Q: What does r2SCAN+rVV10 give for CsAgAcBr5 [C2/c]?
A: The main component Vzz of the EFG tensor at Cs is 5.73 ×10²¹ V/m², the EFG asymmetry parameter η at the Cs site is 0.68, the abs(CQ) for Cs is 0.475 MHz, the Cs NQR frequency ν_NQR (highest line) is 0.097 MHz, the main component Vzz of the EFG tensor at Ag is -3.39 ×10²¹ V/m² and the EFG asymmetry parameter η at the Ag site is 0.27.